Simulation summary

| Crystal | Symmetry | Theory | Result |
|---|---|---|---|
| tin carbide | P6_3mc, No. 186 | LAK | conventional cell volume 199.5 Å³; number of formula units Z 6 |
| Sn8S5SeTe2 | P2/m, No. 10 | r²SCAN | conventional cell volume 427.6 Å³; number of formula units Z 1 |
| NiPS | Pbcn, No. 60 | r2SCAN+rVV10 | conventional cell volume 374.4 Å³; number of formula units Z 8; volume per atom 15.60 Å³ |
| Rb3Sr2NpSe6 | C2/m, No. 12 | r2SCAN+rVV10 | conventional cell volume 786.2 Å³; number of formula units Z 2 |
| CdSiP2 | I-42d | PET-MAD-S 1.6 (machine-learned potential) | conventional cell volume 339.9 Å³; number of atoms in the cell 16; volume per atom 21.25 Å³ |
| GeSi3C3Sn | R3m | r²SCAN | conventional cell volume (hexagonal axes) 336.8 Å³; number of formula units Z 3 |
| MgB2S4 | I4/m, No. 87 | r²SCAN | conventional cell volume 244.6 Å³; number of formula units Z 2 |
| hcp Y | P63/mmc | RPBE | conventional cell volume 68.24 Å³; number of atoms in the cell 2 |